Q: What does r²SCAN+rVV10 give for C18H16N2S2 (P2_1/c)?
A: The average atomic basin volume of carbon from Bader analysis is 10.2 Å³, the average atomic basin volume of hydrogen from Bader analysis is 6.0 Å³, the average atomic basin volume of nitrogen from Bader analysis is 16.3 Å³ and the average atomic basin volume of sulfur from Bader analysis is 25.1 Å³.

Q: What does r²SCAN give for Al3 Rh1 Ti12 (P4/mmm)?
A: The average atomic basin volume of titanium from Bader analysis is 14.1 Å³, the average atomic basin volume of rhodium from Bader analysis is 26.6 Å³ and the average atomic basin volume of aluminum from Bader analysis is 22.1 Å³.

Task: estimate the r²SCAN result for Mn1 P1 Pd5 (P4/mmm).
Answer: average atomic basin volume of manganese from Bader analysis 11.1 Å³, average atomic basin volume of palladium from Bader analysis 16.2 Å³ and average atomic basin volume of phosphorus from Bader analysis 12.2 Å³

Task: estimate the r²SCAN result for Ge3 Zn1 Zr5 (P6_3/mcm).
Answer: average atomic basin volume of zirconium from Bader analysis 15.8 Å³, average atomic basin volume of zinc from Bader analysis 17.8 Å³ and average atomic basin volume of germanium from Bader analysis 24.3 Å³

Task: estimate the r²SCAN result for ThSiSe (I4/mmm).
Answer: average atomic basin volume of thorium from Bader analysis 21.4 Å³, average atomic basin volume of silicon from Bader analysis 22.4 Å³ and average atomic basin volume of selenium from Bader analysis 27.3 Å³

Q: What does r²SCAN+rVV10 give for Ag1 Br4 Li3 (Pmn2_1)?
A: The average atomic basin volume of lithium from Bader analysis is 3.8 Å³, the average atomic basin volume of silver from Bader analysis is 24.5 Å³ and the average atomic basin volume of bromine from Bader analysis is 42.0 Å³.

Q: What does r²SCAN give for Au6 Pt6 Sr1 (Immm)?
A: The average atomic basin volume of strontium from Bader analysis is 16.7 Å³, the average atomic basin volume of platinum from Bader analysis is 17.4 Å³ and the average atomic basin volume of gold from Bader analysis is 19.1 Å³.

Q: What does r²SCAN+rVV10 give for Br6 In1 Sn1 Tl1 (P312)?
A: The average atomic basin volume of thallium from Bader analysis is 33.1 Å³, the average atomic basin volume of indium from Bader analysis is 15.3 Å³, the average atomic basin volume of tin from Bader analysis is 23.9 Å³ and the average atomic basin volume of bromine from Bader analysis is 39.8 Å³.

Q: What does r²SCAN give for Al5 Fe1 Ru4 (P4/mmm)?
A: The average atomic basin volume of iron from Bader analysis is 16.1 Å³, the average atomic basin volume of ruthenium from Bader analysis is 22.2 Å³ and the average atomic basin volume of aluminum from Bader analysis is 5.4 Å³.

Q: What does r²SCAN+rVV10 give for Ca3 Ga2 Sb4 (C2/c)?
A: The average atomic basin volume of calcium from Bader analysis is 15.7 Å³, the average atomic basin volume of gallium from Bader analysis is 19.4 Å³ and the average atomic basin volume of antimony from Bader analysis is 44.4 Å³.

Q: What does r²SCAN give for C3 Ga1 Ti6 (P2_1/m)?
A: The average atomic basin volume of titanium from Bader analysis is 11.0 Å³, the average atomic basin volume of gallium from Bader analysis is 23.9 Å³ and the average atomic basin volume of carbon from Bader analysis is 13.9 Å³.

Task: estimate the r²SCAN result for CaLa2PtAl3Ge2 (Amm2).
Answer: average atomic basin volume of calcium from Bader analysis 13.7 Å³, average atomic basin volume of lanthanum from Bader analysis 22.2 Å³, average atomic basin volume of platinum from Bader analysis 36.2 Å³, average atomic basin volume of aluminum from Bader analysis 14.1 Å³ and average atomic basin volume of germanium from Bader analysis 30.5 Å³

Task: estimate the r²SCAN result for Ge1 N2 Si1 V4 (P-6m2).
Answer: average atomic basin volume of vanadium from Bader analysis 9.1 Å³, average atomic basin volume of germanium from Bader analysis 18.6 Å³, average atomic basin volume of silicon from Bader analysis 17.8 Å³ and average atomic basin volume of nitrogen from Bader analysis 9.9 Å³

Task: estimate the r²SCAN result for Al1 Cu1 Pr1 (P-62m).
Answer: average atomic basin volume of praseodymium from Bader analysis 21.6 Å³, average atomic basin volume of copper from Bader analysis 22.3 Å³ and average atomic basin volume of aluminum from Bader analysis 18.6 Å³

Task: estimate the r²SCAN result for Mn2Co2NiPtAl2 (P-4m2).
Answer: average atomic basin volume of manganese from Bader analysis 10.5 Å³, average atomic basin volume of cobalt from Bader analysis 14.3 Å³, average atomic basin volume of nickel from Bader analysis 16.0 Å³, average atomic basin volume of platinum from Bader analysis 23.0 Å³ and average atomic basin volume of aluminum from Bader analysis 5.8 Å³

Task: estimate the r²SCAN result for Au2 In2 Ni1 Pd1 Zr2 (P-4m2).
Answer: average atomic basin volume of zirconium from Bader analysis 13.9 Å³, average atomic basin volume of nickel from Bader analysis 16.5 Å³, average atomic basin volume of palladium from Bader analysis 20.0 Å³, average atomic basin volume of gold from Bader analysis 22.5 Å³ and average atomic basin volume of indium from Bader analysis 17.5 Å³

Task: estimate the r²SCAN+U+rVV10 result for Cl7 Mn2 Tl3 (I4/mmm).
Answer: average atomic basin volume of thallium from Bader analysis 31.5 Å³, average atomic basin volume of manganese from Bader analysis 10.7 Å³ and average atomic basin volume of chlorine from Bader analysis 28.5 Å³

Q: What does r²SCAN give for Ni4 Pt1 Ti1 (P6/mmm)?
A: The average atomic basin volume of titanium from Bader analysis is 9.0 Å³, the average atomic basin volume of nickel from Bader analysis is 11.5 Å³ and the average atomic basin volume of platinum from Bader analysis is 17.6 Å³.

Task: estimate the r²SCAN+U result for Rb2NaTiF6 (Immm).
Answer: average atomic basin volume of rubidium from Bader analysis 23.8 Å³, average atomic basin volume of sodium from Bader analysis 7.8 Å³, average atomic basin volume of titanium from Bader analysis 7.9 Å³ and average atomic basin volume of fluorine from Bader analysis 15.1 Å³

Task: estimate the r²SCAN result for Co1 Ga2 Ni9 (P4/mmm).
Answer: average atomic basin volume of cobalt from Bader analysis 10.3 Å³, average atomic basin volume of nickel from Bader analysis 11.0 Å³ and average atomic basin volume of gallium from Bader analysis 10.9 Å³

Q: What does r²SCAN+rVV10 give for Na6CaBr8 (Fm-3m)?
A: The average atomic basin volume of sodium from Bader analysis is 9.5 Å³, the average atomic basin volume of calcium from Bader analysis is 13.4 Å³ and the average atomic basin volume of bromine from Bader analysis is 42.2 Å³.

Q: What does r²SCAN+U give for Cr1 In1 Mn1 O4 (Imma)?
A: The average atomic basin volume of manganese from Bader analysis is 12.6 Å³, the average atomic basin volume of indium from Bader analysis is 11.3 Å³, the average atomic basin volume of chromium from Bader analysis is 7.9 Å³ and the average atomic basin volume of oxygen from Bader analysis is 13.0 Å³.

Task: estimate the r²SCAN result for Ag1 Ga2 Hf1 (P4/mmm).
Answer: average atomic basin volume of hafnium from Bader analysis 14.7 Å³, average atomic basin volume of silver from Bader analysis 19.0 Å³ and average atomic basin volume of gallium from Bader analysis 17.4 Å³

Q: What does r²SCAN+U give for Fe2 O9 Sr3 Y1 (P-3m1)?
A: The average atomic basin volume of strontium from Bader analysis is 16.2 Å³, the average atomic basin volume of yttrium from Bader analysis is 11.3 Å³, the average atomic basin volume of iron from Bader analysis is 6.5 Å³ and the average atomic basin volume of oxygen from Bader analysis is 12.9 Å³.

Q: What does r²SCAN+rVV10 give for C6H12O2N2 (P-1)?
A: The average atomic basin volume of carbon from Bader analysis is 7.0 Å³, the average atomic basin volume of hydrogen from Bader analysis is 5.0 Å³, the average atomic basin volume of oxygen from Bader analysis is 15.9 Å³ and the average atomic basin volume of nitrogen from Bader analysis is 15.6 Å³.

Q: What does r²SCAN give for lithium orthotantalate (P2/c)?
A: The average atomic basin volume of lithium from Bader analysis is 3.0 Å³, the average atomic basin volume of tantalum from Bader analysis is 8.9 Å³ and the average atomic basin volume of oxygen from Bader analysis is 14.2 Å³.

Task: estimate the r²SCAN result for NpRhIr2B2 (Cmmm).
Answer: average atomic basin volume of neptunium from Bader analysis 18.2 Å³, average atomic basin volume of rhodium from Bader analysis 14.8 Å³, average atomic basin volume of iridium from Bader analysis 16.7 Å³ and average atomic basin volume of boron from Bader analysis 7.1 Å³

Task: estimate the r²SCAN+U result for Cu1 O6 Pt1 Ta1 (P4_2nm).
Answer: average atomic basin volume of copper from Bader analysis 8.3 Å³, average atomic basin volume of platinum from Bader analysis 11.9 Å³, average atomic basin volume of tantalum from Bader analysis 9.0 Å³ and average atomic basin volume of oxygen from Bader analysis 11.5 Å³

Q: What does r²SCAN give for Ag5 Al2 Zn2 (P-1)?
A: The average atomic basin volume of silver from Bader analysis is 19.0 Å³, the average atomic basin volume of zinc from Bader analysis is 14.3 Å³ and the average atomic basin volume of aluminum from Bader analysis is 12.0 Å³.

Task: estimate the r²SCAN result for Co2 Ir1 Pt1 (R-3m).
Answer: average atomic basin volume of cobalt from Bader analysis 10.5 Å³, average atomic basin volume of iridium from Bader analysis 15.6 Å³ and average atomic basin volume of platinum from Bader analysis 15.9 Å³

Q: What does r²SCAN give for Al1 Au1 Ni2 (Pmmn)?
A: The average atomic basin volume of nickel from Bader analysis is 12.6 Å³, the average atomic basin volume of gold from Bader analysis is 20.0 Å³ and the average atomic basin volume of aluminum from Bader analysis is 6.0 Å³.

Q: What does r²SCAN+U give for Mn2 O16 P5 (P2/c)?
A: The average atomic basin volume of manganese from Bader analysis is 7.0 Å³, the average atomic basin volume of phosphorus from Bader analysis is 2.8 Å³ and the average atomic basin volume of oxygen from Bader analysis is 15.7 Å³.